Simulation summary

TiWZn (P4/nmm, No. 129) | r2SCAN | real part of the dielectric function at 633 nm: 1.5 | Im(ε) at 633 nm: 33
BaY₄Ga₅ (Cmcm, No. 63) | r2SCAN+rVV10 | surface energy γ of the lowest-energy face in its most stable termination: 0.16 J m-2 | work function of the most stable termination of the lowest-energy surface: 2.11 eV